HSE06 run on H1 Mg2 N1 (#166) (remark: doubtful: it includes the strain energy of another functional's geometry) finished: E_form = -0.54 eV atom⁻¹
r2SCAN run on B3 Bi1 Sc4 (#156) finished: E_form = -0.69 eV atom⁻¹
HSE06+D3 run on WO2 (P63/mmc) finished: E_form = -1.83 eV atom⁻¹ [expt.: WO2 (P21/c): formation enthalpy -1.94 eV/atom]
r2SCAN run on Zr2Ni2GeSi (P4mm) finished: E_form = -0.85 eV atom⁻¹
r2SCAN run on B2 N4 Sr3 (#221) finished: E_form = -1.28 eV atom⁻¹
SevenNet-0 (machine-learned potential) run on Ga5 Ni1 Sc1 (#123) finished: E_form = -0.46 eV atom⁻¹
BLYP run on Al1 C2 Ti3 (#194) finished: E_form = -0.77 eV atom⁻¹
r2SCAN run on Nb3 V1 (#225) finished: E_form = 0.03 eV atom⁻¹
r2SCAN run on S6 U1 Y3 (#11) finished: E_form = -2.29 eV atom⁻¹
r²SCAN+U+rVV10 run on Br4 Mn3 O4 Sb2 (#64) finished: E_form = -1.47 eV atom⁻¹
r²SCAN+rVV10 run on Sb2Se2S (Pnma) finished: E_form = -0.30 eV atom⁻¹
PBEsol run on C8 Er1 Mo15 (#1) finished: E_form = -0.19 eV atom⁻¹
PBE0 run on SrCuHf7O16 (P1) finished: E_form = -3.33 eV atom⁻¹
MS0 run on Ag2 Ga1 Ge1 Sr1 (#107) finished: E_form = -0.41 eV atom⁻¹
r2SCAN run on C2 In4 Ni1 (#12) finished: E_form = -0.04 eV atom⁻¹
r2SCAN run on In1 Rh3 Sc2 (#164) finished: E_form = -0.97 eV atom⁻¹